Simulation summary

- SnVS₂Se₂ [P-6m2]: PBEsol+DMFT Sommerfeld parameter γ 10.956 mJ/(mol K²)